First-principles data

| Compound | Symmetry | Theory | Cell volume [Å³] | Number of formula units Z |
|---|---|---|---|---|
| Ba3 Bi2 Sb2 Sr1 Zn2 | Pm | HSE12s | 364.9 | 1 |